Computed values

C18H19I2FeN6O3S2 (Cc) by optPBE-vdW (remark: doubtful) => unit cell volume 2444 Å³, number of atoms in the cell 204, volume per atom 11.98 Å³
CaZn2GaSi (I4mm) by GGA-PBEsol => unit cell volume (10 atoms) 178.0 Å³
CrW (Pm-3m) by GGA-PBE (remark: doubtful) => unit cell volume 27.71 Å³, number of formula units Z 1
Li4Au2BiSb (Amm2) by r²SCAN => unit cell volume 331.0 Å³, number of formula units Z 2, volume per atom 20.69 Å³
chalcopyrite CuBSe2 (I-42d) by HSE => unit cell volume (16 atoms) 271.3 Å³
Al2Ga6TeS5Se2 (Cm) by PET-OMAD-S+D3(BJ) (machine-learned potential) => unit cell volume 706.3 Å³, number of formula units Z 2
MgF2 (Pa-3) by r²SCAN => unit cell volume 118.9 Å³, number of formula units Z 4, volume per atom 9.911 Å³
C18H10Cl2O2Te2 (P-1) by r2SCAN+rVV10 => unit cell volume 404.0 Å³, number of formula units Z 1